First-principles data

cubic CdNi<sub>4</sub>Er (F-43m); r²SCAN; superconducting temperature at other mu star without 4f moments (0.10) 0.00 K; superconducting temperature at other mu star without 4f moments (0.16) 0.00 K